Simulation summary

Pt$_2$VO$_6$ [C2/m, #12], temperature: 300, grain: 50 | r²SCAN+U | r2SCAN+U BTE 4ph share of heat-carrying phonon scattering at room temperature 2.2 % | Λ$_{50}$ (r2SCAN+U phonon BTE, 300 K) 171.0 nm | ratio of polycrystalline (50 nm grains) to single-crystal lattice thermal conductivity at room temperature in r2SCAN+U 29 %